LaMg4Zn2 (#65) / r2SCAN meta-GGA / ratio of the second-largest to the largest principal plasma energy 0.88 / solar absorptance of a flat surface 30 % / daylight transmittance at a film thickness of 10 nm 23 % / localised surface plasmon Q factor (−ε1/ε2) for 633 nm light 0.58 / reflectivity at 633 nm 67 % / absolute reflectance anisotropy between polarizations at 633 nm 7 points
ordered Na0.5Li0.5Au2 (#216) / r2SCAN meta-GGA / ratio of the second-largest to the largest principal plasma energy 1 / solar absorptance of a flat surface 31 % / daylight transmittance at a film thickness of 10 nm 46 % / localised surface plasmon Q factor (−ε1/ε2) for 633 nm light 1.74 / reflectivity at 633 nm 76 % / absolute reflectance anisotropy between polarizations at 633 nm 0 points
PrPdGa3 (#119) / r2SCAN meta-GGA / ratio of the second-largest to the largest principal plasma energy 0.87 / solar absorptance of a flat surface 43 % / daylight transmittance at a film thickness of 10 nm 28 % / localised surface plasmon Q factor (−ε1/ε2) for 300 nm light 0.19 / reflectivity at 300 nm 48 % / absolute reflectance anisotropy between polarizations at 300 nm 1 points